Simulation summary

K2CuAgHf2O6 (Amm2) | PBEsol | volume of the conventional unit cell (24 atoms): 381.0 Å³
wurtzite BAs (P63mc) | rSCAN | volume of the conventional unit cell: 54.70 Å³ | number of atoms in the cell: 4
ZrTaSi (Imma, orthorhombic) | LDA | volume of the conventional unit cell (Z = 4): 206.0 Å³
Ba11Gd4O17 (P-1) | r2SCAN | volume of the conventional unit cell: 644.8 Å³ | number of atoms in the cell: 32
Rh<sub>5</sub>GaP (P4/mmm, tetragonal) | r2SCAN+rVV10 | volume of the conventional unit cell: 96.63 Å³ | number of atoms in the cell: 7
CoNiAs (P-62m) | PBEsol | volume of the conventional unit cell (9 atoms): 105.4 Å³
ordered In<sub>0.5</sub>Ga<sub>0.5</sub>O (P4mm, tetragonal) | LDA | volume of the conventional unit cell: 58.44 Å³ | number of atoms in the cell: 4
AuCd<sub>2</sub>InSe<sub>4</sub> (Cm, monoclinic) | HISS | volume of the conventional unit cell (Z = 2): 448.2 Å³